compound & symmetry & theory & Cu–Cu nearest-neighbor distance [Å] & NN Cu–Sn separation [Å] & NN Sr–Sn separation [Å] \\
\hline
SrCu9Sn4 & I4/mcm & r²SCAN & 2.53 & 2.60 & 3.51 \\